Simulation summary

We ran r2SCAN meta-GGA on Fe1 Ru1 Si2 (P4/mmm) and found that its imaginary part of the interband dielectric function at 3 eV is 15 and its imaginary part of the interband dielectric function at 5 eV is 7.4.
We ran r2SCAN+rVV10 on Ag2 Po1 Se3 (C2/c) and found that its imaginary part of the interband dielectric function at 3 eV is 13 and its imaginary part of the interband dielectric function at 5 eV is 5.3.
We ran r2SCAN meta-GGA on Mo2 Si6 Ti1 (C222) and found that its imaginary part of the interband dielectric function at 0.5 eV is 27, its imaginary part of the interband dielectric function at 0.75 eV is 29, its imaginary part of the interband dielectric function at 1 eV is 12, its imaginary part of the interband dielectric function at 1.25 eV is 9.6, its imaginary part of the interband dielectric function at 1.5 eV is 15 and its imaginary part of the interband dielectric function at 2 eV is 23.
We ran r2SCAN meta-GGA on MgZrAs2 (R-3m) and found that its imaginary part of the interband dielectric function at 0.5 eV is 1.4, its imaginary part of the interband dielectric function at 0.75 eV is 0.76, its imaginary part of the interband dielectric function at 1 eV is 5.1, its imaginary part of the interband dielectric function at 1.25 eV is 16, its imaginary part of the interband dielectric function at 1.5 eV is 32 and its imaginary part of the interband dielectric function at 2 eV is 10.
We ran r2SCAN meta-GGA on Mg2 Pd4 Sc3 (P-3m1) and found that its imaginary part of the interband dielectric function at 0.5 eV is 129, its imaginary part of the interband dielectric function at 0.75 eV is 68, its imaginary part of the interband dielectric function at 1 eV is 37, its imaginary part of the interband dielectric function at 1.25 eV is 19, its imaginary part of the interband dielectric function at 1.5 eV is 11 and its imaginary part of the interband dielectric function at 2 eV is 8.6.
When NaCuTiSeS2 (Cmcm) is calculated with r2SCAN meta-GGA, the imaginary part of the interband dielectric function at 3 eV is 4.0 and the imaginary part of the interband dielectric function at 5 eV is 3.5.
We ran r2SCAN meta-GGA on Ba1 Ga1 Ge1 Zn2 (I4mm) and found that its imaginary part of the interband dielectric function at 0.5 eV is 38, its imaginary part of the interband dielectric function at 0.75 eV is 21, its imaginary part of the interband dielectric function at 1 eV is 13, its imaginary part of the interband dielectric function at 1.25 eV is 16, its imaginary part of the interband dielectric function at 1.5 eV is 17 and its imaginary part of the interband dielectric function at 2 eV is 17.
We ran r2SCAN meta-GGA on Co2 Y1 (P6/mmm) and found that its imaginary part of the interband dielectric function at 3 eV is 17 and its imaginary part of the interband dielectric function at 5 eV is 4.8.
We ran r2SCAN meta-GGA on Au4 Ca2 Zn3 (Cmce) and found that its imaginary part of the interband dielectric function at 3 eV is 5.4 and its imaginary part of the interband dielectric function at 5 eV is 4.7.
We ran r2SCAN meta-GGA on Fe1 Ni2 Ti1 (P4/mmm) and found that its imaginary part of the interband dielectric function at 3 eV is 23 and its imaginary part of the interband dielectric function at 5 eV is 8.9.
When Ti2Ni-type Hf2Rh is calculated with r2SCAN meta-GGA, the imaginary part of the interband dielectric function at 0.5 eV is 36, the imaginary part of the interband dielectric function at 0.75 eV is 44, the imaginary part of the interband dielectric function at 1 eV is 47, the imaginary part of the interband dielectric function at 1.25 eV is 34, the imaginary part of the interband dielectric function at 1.5 eV is 23 and the imaginary part of the interband dielectric function at 2 eV is 19.
When Ag2 Ga4 Zn5 (C2/m) is calculated with r2SCAN meta-GGA, the imaginary part of the interband dielectric function at 3 eV is 10 and the imaginary part of the interband dielectric function at 5 eV is 2.3.
When HfPd5In4 (P4/mmm) is calculated with r2SCAN meta-GGA, the imaginary part of the interband dielectric function at 3 eV is 9.9 and the imaginary part of the interband dielectric function at 5 eV is 9.0.
When Ta1 V4 W3 (Pmmm) is calculated with r2SCAN meta-GGA, the imaginary part of the interband dielectric function at 3 eV is 20 and the imaginary part of the interband dielectric function at 5 eV is 22.
When YbZn11 (I41/amd) is calculated with r2SCAN meta-GGA, the imaginary part of the interband dielectric function at 3 eV is 17 and the imaginary part of the interband dielectric function at 5 eV is 3.7.
When La2PdCuAs2O2 (P-4m2) is calculated with r2SCAN meta-GGA, the imaginary part of the interband dielectric function at 3 eV is 10 and the imaginary part of the interband dielectric function at 5 eV is 4.7.
We ran r2SCAN meta-GGA on Al1 Si1 Zr2 (P21/m) and found that its imaginary part of the interband dielectric function at 3 eV is 14 and its imaginary part of the interband dielectric function at 5 eV is 9.8.
We ran r2SCAN meta-GGA on Sc3 Si3 Zn2 (Cmcm) and found that its imaginary part of the interband dielectric function at 0.5 eV is 63, its imaginary part of the interband dielectric function at 0.75 eV is 42, its imaginary part of the interband dielectric function at 1 eV is 33, its imaginary part of the interband dielectric function at 1.25 eV is 20, its imaginary part of the interband dielectric function at 1.5 eV is 17 and its imaginary part of the interband dielectric function at 2 eV is 19.
When LaAuIn4 (Cmcm) is calculated with r2SCAN meta-GGA, the imaginary part of the interband dielectric function at 3 eV is 14 and the imaginary part of the interband dielectric function at 5 eV is 4.8.
We ran r2SCAN meta-GGA on ZrTi2Nb (Pmma) and found that its imaginary part of the interband dielectric function at 0.5 eV is 83, its imaginary part of the interband dielectric function at 0.75 eV is 78, its imaginary part of the interband dielectric function at 1 eV is 60, its imaginary part of the interband dielectric function at 1.25 eV is 44, its imaginary part of the interband dielectric function at 1.5 eV is 32 and its imaginary part of the interband dielectric function at 2 eV is 24.
We ran r2SCAN meta-GGA on Ga4 In1 Sr2 Zn3 (P-4m2) and found that its imaginary part of the interband dielectric function at 3 eV is 18 and its imaginary part of the interband dielectric function at 5 eV is 4.8.
When SrAuSn2 (Cmcm) is calculated with r2SCAN meta-GGA, the imaginary part of the interband dielectric function at 3 eV is 14 and the imaginary part of the interband dielectric function at 5 eV is 5.0.
When N2 S1 Zr3 (P63/mmc) is calculated with r2SCAN meta-GGA, the imaginary part of the interband dielectric function at 0.5 eV is 74, the imaginary part of the interband dielectric function at 0.75 eV is 65, the imaginary part of the interband dielectric function at 1 eV is 61, the imaginary part of the interband dielectric function at 1.25 eV is 50, the imaginary part of the interband dielectric function at 1.5 eV is 38 and the imaginary part of the interband dielectric function at 2 eV is 24.
When Pd6SnBi2 (I4mm) is calculated with r2SCAN meta-GGA, the imaginary part of the interband dielectric function at 3 eV is 8.6 and the imaginary part of the interband dielectric function at 5 eV is 6.0.